Simulation summary

revPBE predicts that Ni3Ce7 [P6_3mc] has a spin magnetic moment of Ce of 0.29 Bohr magnetons.